Calculations on a-GePbAlOx (Ge:Pb:Al = 50:36:14) with r2SCAN+rVV10 (remark: a learned potential made the glass) yield a site-averaged Al Born charge of 2.76 e, a site-averaged Ge Born charge of 3.39 e, a site-averaged O Born charge of -1.99 e and a site-averaged Pb Born charge of 2.89 e.